Calculated properties

Within GGA-PBE, Fe<sub>2</sub>Co<sub>2</sub>PdNi<sub>3</sub> intermetallic (space group Pmm2, #25) (remark: another spin order may be lower) is found to have a magnetic moment of 11.12 μB/formula unit.

Within r²SCAN, F1 O1 Tl1 (space group Pbcm, #57) is found to have a magnetic moment of 0.00 μB/formula unit.

Within GGA-PBEsol, NbCrTe<sub>5</sub> (niobium chromium telluride) (space group P2<sub>1</sub>/m, #11) (remark: other calculations of this phase find no net moment) is found to have a magnetic moment of 2.84 μB per formula unit.

Rb2CuFeSe4 (space group Fddd) was studied in r²SCAN+rVV10, where its magnetic moment equals 3.00 μB/formula unit.

Within r²SCAN, Cs<sub>2</sub>MgCrH<sub>6</sub> (cesium magnesium chromium hydride) (space group P-3m1, #164) (remark: other calculations of this phase find no net moment) is found to have a total magnetic moment of 2.0 μB per formula unit.

In1 Se3 Si1 (space group P-31m, #162) was studied in HSE06+D3, where its total magnetic moment per formula unit equals 0.00 μB.

Br2 Hf2 S1 (space group P6<sub>3</sub>/mmc, #194) was studied in r²SCAN+D4, where its net moment equals 0.00 μB/formula unit.

K3CrTe3 (space group P63/mcm) was studied in r²SCAN (remark: the magnetic order is undecided), where its magnetic moment per formula unit equals 3.00 μB.

Within r²SCAN, Ba4Ir6O19 (space group I23) is found to have a total spin moment of 0.00 μB/formula unit.

PtNi<sub>7</sub> intermetallic (space group P-6m2, #187) was studied in GGA-PBEsol (remark: another spin order may be lower), where its total magnetic moment equals 4.82 μB per formula unit.

HfTi<sub>2</sub>Cr<sub>2</sub>N<sub>5</sub> (hafnium titanium chromium nitride) (space group R3m, #160) was studied in optB86b-vdW (remark: another spin order may be lower), where its total magnetic moment equals 5.19 μB/formula unit.

FeCr<sub>2</sub>Te<sub>4</sub> (iron chromium telluride) (space group Fd-3m, #227) was studied in GGA-PBEsol (remark: another spin order may be lower), where its total spin moment equals 2.42 μB per formula unit.